DFT results

HSE06 predicts that Ca3Al4O9 in Cmm2 has a volume of 12.6 Å³ per atom.
HSE06 predicts that ordered MgAgAs0.5P0.5 in P4/nmm, no. 129 (4 + 4 superlattice) has a theoretical band gap of 0.00 eV.
r2SCAN with HSE06's shift predicts that non-crystalline zirconium hafnium oxide (Hf/(Zr+Hf) = 0.43) (remark: a learned potential made the glass) has a theoretical Tauc gap of 5.127 eV and a refractive index at 633 nm of 2.168.
HSE06 gives Pt substituting for Zr in ZrO2 in P42/nmc (1 in 16) a lattice constant a of 3.598 Å, a lattice constant c of 5.263 Å, a mean distance from the doped site to its 4 nearest neighbours of 1.996 Å and a change in volume per atom of 1.724 %.
SevenNet-l3i5 (machine-learned potential) gives a H_i^{×} center in Th3P4-type hafnium(IV) nitride (28-atom cell, N-rich) a formation energy of 1.29 eV.
r²SCAN predicts that ZrCuAu2 in Pmmn has a quadrupole coupling size (Cu) of 8.54 MHz and a highest NQR line (Cu) of 4.89 MHz.
r2SCAN+SOC gives hexagonal lithium manganese borate a magnetic anisotropy constant of -0.22 MJ/m³ and a magnetic anisotropy energy of -0.081 meV per magnetic atom.
r²SCAN predicts that Y6OsO12 in R-3, no. 148 has an energy above hull of 0.0 meV/atom, a cohesive energy of 6.85 eV/atom, a density of 5.94 g/cm³ and a formation energy with spin-orbit coupling of -3.335 eV/atom.
r²SCAN predicts that MoGe2 in Pnma (at 600 K) (remark: metallic, and in good metals electrons carry most of the heat; the lattice part leaves out scattering by electrons, so may be too high) has a lattice thermal conductivity within one 100 nm grain (a) of 6.1 W/(m K), a lattice thermal conductivity within one 100 nm grain (b) of 6.7 W/(m K) and a lattice thermal conductivity within one 100 nm grain (c) of 5.6 W/(m K).
r2SCAN+SOC gives ordered Mg0.5Cd0.5GeP2 in I-4, no. 82 a undoped Seebeck coefficient (900 K) of -211 μV/K.
r2SCAN+rVV10 predicts that C16H12N2S2 in P21/m, no. 11 has a hole mass (at 13° from a) of 1.4 m_e, a hole mass (along b) of 3.2 m_e and a hole mass (at 13° from the normal to the ab plane) of 7.5 m_e.
r²SCAN gives ScCuSi3 in P2/m, no. 10 an elastic constant (C44) of 79.6 GPa, an elastic constant (C55) of 72.5 GPa, an elastic constant (C66) of 64.1 GPa, an elastic constant (C15) of -18.2 GPa, an elastic constant (C25) of 15.2 GPa and an elastic constant (C35) of -21.2 GPa.